hexagonal intermetallic Ba3Pd2 (P6_3/mmc)
functional: PBEsol
magnetic moment: 0.00 μB/formula unit

orthorhombic intermetallic Sc6NiIr5 (Cmmm)
functional: r²SCAN
magnetic moment: 0.00 μB/formula unit

LiBi2AsTe2 (P-3m1)
functional: r²SCAN+rVV10
magnetic moment: 0.00 μB/formula unit

Cs5Tc2N6 (C2/c)
functional: r²SCAN+rVV10
magnetic moment: 0.00 μB/formula unit

CsK2As (Fm-3m)
functional: r²SCAN
magnetic moment: 0.00 μB/formula unit

orthorhombic intermetallic Sr6GaAl2 (Immm)
functional: r²SCAN
magnetic moment: 1.4 μB/formula unit

tetragonal barium hafnium niobium oxide (Ba4Hf3Nb4O15) (P4/mmm)
functional: r²SCAN
magnetic moment: 0.00 μB/formula unit

trigonal La2CBr2 (P-3m1)
functional: r²SCAN+rVV10
magnetic moment: 0.00 μB/formula unit

monoclinic thallium vanadium oxide (TlV3O8) (P2_1/m)
functional: PBE+U
magnetic moment: 0.00 μB/formula unit

UNi3B2 (P6/mmm)
functional: r²SCAN
remark: the magnetic order is undecided
magnetic moment: 3.0 μB/formula unit

barium tetragermanate-type BaSi4O9 (P321)
functional: r²SCAN
magnetic moment: 0.00 μB/formula unit

tetragonal barium lanthanum copper oxide (BaLaCu2O6) (P4/mmm)
functional: r²SCAN
magnetic moment: 0.00 μB/formula unit

hexagonal ZnPCl (P6_3/mmc)
functional: r²SCANh
magnetic moment: 0.00 μB/formula unit

trigonal cesium protactinium arsenide (CsPaAs2) (P-3m1)
functional: r²SCAN
magnetic moment: 0.00 μB/formula unit

tetragonal titanium cobalt tin telluride (Ti2Co2SnTe) (P-4m2)
functional: r²SCAN+rVV10
magnetic moment: 0.00 μB/formula unit

orthorhombic magnesium ferrite (Cmcm)
functional: r²SCAN+U
magnetic moment: 0.00 μB/formula unit

monoclinic neptunium selenide (NpSe3) (P2_1/m)
functional: r²SCAN
remark: the magnetic order is undecided
magnetic moment: 0.00 μB/formula unit

Eu3Cu2Se4 (P3)
functional: r²SCAN
remark: the magnetic order is undecided
magnetic moment: 20.57 μB/formula unit

tetragonal titanium chromium manganese carbide (TiCrMnC) (P4/nmm)
functional: PBEsol
remark: the magnetic order is undecided
magnetic moment: 0.00 μB/formula unit

CrF3 (R-3c)
functional: LDA
remark: in its own antiferromagnetic order
magnetic moment: 0.00 μB/formula unit

tetragonal GdSbO2Br2 (P4mm)
functional: r²SCAN+rVV10
magnetic moment: 0.00 μB/formula unit

orthorhombic molybdenum trioxide (Cmcm)
functional: r²SCAN+U
magnetic moment: 0.00 μB/formula unit

TiGeF6 (P213)
functional: r²SCAN
magnetic moment: 0.00 μB/formula unit

tetragonal intermetallic BaPd2Bi2 (P4/nmm)
functional: PBEsol
magnetic moment: 0.00 μB/formula unit